Calculated properties

With r²SCAN, we obtain for the Fe-Sn compound Fe5Sn [P4/mmm] an average DOS within approximately ±0.2 eV of the Fermi level of 0.609 states/eV per atom, a spin polarization near E_F of -47.00 %, a modulus of rigidity (Hill average) of 49.23 GPa, a VRH-averaged elastic modulus E of 130.8 GPa, an elastic tensor component C11 of 160.6 GPa and an elastic tensor component C12 of 127.4 GPa.
Calculations on Ba2P2TeO9 [P-1] with r²SCAN shifted to the HSE06 gap yield an energy at which direct absorption first reaches 1 per micrometre of 5.31 eV, a calculated energy difference ΔE (absorption onset minus band gap) of 0.15 eV, an energy at which direct absorption first reaches 10 per micrometre of 5.91 eV, an absorption coefficient at 589 nm from direct transitions of 0.00 per μm and a photovoltaic efficiency limit of a 0.5 μm film from direct optical transitions of 0.0 %.
Calculations on Ta(100)/PrH2(111) with r²SCAN+rVV10 yield a work of separation per unit area of 2.26 J m⁻², a minimum atom–atom distance between film and substrate of 1.94 Å and a contact potential difference Φ(Ta) − Φ(PrH2) of 0.99 eV.
With MACE-MPA-0+D3(BJ) (machine-learned potential), we obtain for bismuth antimonate [Cmc2_1] a formation enthalpy of -1.6 eV atom⁻¹.
With HSE, we obtain for bismuth oxide [Cmce] a net magnetization of 0.0 μB per atom.
With r²SCAN, we obtain for Rb3Na(TeO3)2 [P-3m1] a shortest Te–O distance of 1.86 Å, a shortest Na–O distance of 2.49 Å and a shortest Rb–O distance of 2.90 Å.
With r²SCAN, we obtain for the Ti-Rh-Zn compound Ti2Rh3Zn2 [C2/m] an EFG tensor eigenvalue V_zz for Ti of 2.86 ×10²¹ V/m², an EFG asymmetry (Ti) of 0.34, a Ti quadrupolar coupling magnitude of 17.1 MHz, a highest pure quadrupole resonance frequency of titanium of 3.62 MHz, an EFG tensor eigenvalue V_zz for Zn of 4.00 ×10²¹ V/m² and an EFG asymmetry (Zn) of 0.84.
With r²SCAN, we obtain for Ti6GaGe [P-6m2] an elastic modulus c11 of 166 GPa, an elastic modulus c12 of 146 GPa, an elastic modulus c13 of 76.0 GPa, an elastic modulus c33 of 253 GPa and an elastic modulus c44 of 64.9 GPa.